## Sr4HfSiO8 in Cmmm
r2SCAN meta-GGA results
total magnetization: 0.00 μB per formula unit